Computed values

r²SCAN with HSE06 band edges run on Sc2ZnS4 [Fd-3m], V_Sc center, at the defect's most favorable μ limit (remark: further charges may be stable) finished: formation energy with Fermi level in mid gap = 3.00 eV
r²SCAN with HSE06 band edges run on Sr3(BO3)P [P63/mmc], N on O's site, in the growth that favours it most (remark: further charges may be stable) finished: formation energy with Fermi level in mid gap = 0.97 eV
r²SCAN with HSE06 band edges run on CdSiAsP [I212121], As_Si center, at the defect's most favorable μ limit finished: formation energy with Fermi level in mid gap = 1.14 eV
r²SCAN with HSE06 band edges run on tetragonal aluminium sulfide, V_Al center, 8e (0, 0.25, 0.2), under optimal growth conditions for forming this defect (remark: further charges may be stable) finished: formation energy with Fermi level in mid gap = 1.11 eV
r²SCAN with HSE06 band edges run on AcSF [P4/nmm], S_i center, at the defect's most favorable μ limit (remark: further charges may be stable) finished: formation energy with Fermi level in mid gap = 2.28 eV
r²SCAN with HSE06 band edges run on Ni3Ta2S8 [Pbam], Cl_S center, 4h site at (0.08, 0.36, 0.5), under the most favorable growth conditions for the defect (remark: further charges may be stable) finished: formation energy with Fermi level in mid gap = 0.29 eV
r²SCAN with HSE06 band edges run on YBiO3 [R3c], interstitial H, in the growth that favours it most (remark: further charges may be stable) finished: formation energy with Fermi level in mid gap = 0.62 eV
r²SCAN with HSE06 band edges run on černýite (copper cadmium tin sulfide), V_Cd center, at the defect's most favorable μ limit (remark: further charges may be stable) finished: formation energy with Fermi level in mid gap = 1.52 eV
r²SCAN+rVV10 with HSE06 band edges run on YSbSe3 [P21/m], Zr_Y center, at the defect's most favorable μ limit (remark: further charges may be stable) finished: formation energy with Fermi level in mid gap = 0.39 eV
r²SCAN+rVV10 with HSE06 band edges run on AgRb2As3Se6 [P21/c, monoclinic], Pr substituting for Ag, growth conditions most conducive to defect formation (remark: further charges may be stable) finished: formation energy with Fermi level in mid gap = 1.87 eV
r²SCAN with HSE06 band edges run on BiVO4 [Pbcn], interstitial O, in the growth that favours it most finished: formation energy with Fermi level in mid gap = 2.36 eV
r²SCAN with HSE06 band edges run on CaGeB2O6 [R-3], Ge_B center, at the defect's most favorable μ limit finished: formation energy with Fermi level in mid gap = 1.11 eV